Simulation summary

Formula	Symmetry	Theory	Result
green phase BaTm2CuO5	-	B3LYP	unit-cell volume (36 atoms) 490.7 Å³
CsZnBr3	P63/mmc, no. 194	GGA-PBEsol	cell volume 308.3 Å³; number of atoms in the cell 10